DFT results

BaCo4Sb2O12 in I4/m, No. 87, at a temperature of 600 K by r2SCAN+U -> cubic anharmonicity of the forces at classical thermal amplitudes as a percentage of the harmonic term 17, percent of heat-carrying phonon scattering due to four-phonon processes 10, coherence contribution to lattice thermal conductivity in percent 10
Mg2Ga2Se2S3 in P-3m1, No. 164, at a temperature of 600 K by r2SCAN+rVV10 -> cubic anharmonicity of the forces at classical thermal amplitudes as a percentage of the harmonic term 26, percent of heat-carrying phonon scattering due to four-phonon processes 14, coherence contribution to lattice thermal conductivity in percent 7
Ba3MgUS6 in R-3c, No. 167, at a temperature of 600 K by r2SCAN+rVV10 -> cubic anharmonicity of the forces at classical thermal amplitudes as a percentage of the harmonic term 24, percent of heat-carrying phonon scattering due to four-phonon processes 7, coherence contribution to lattice thermal conductivity in percent 22
calcium pyrotantalate (Ca2Ta2O7) in C2/m, No. 12, at a temperature of 600 K by DFT (r2SCAN) -> cubic anharmonicity of the forces at classical thermal amplitudes as a percentage of the harmonic term 21, percent of heat-carrying phonon scattering due to four-phonon processes 19, coherence contribution to lattice thermal conductivity in percent 19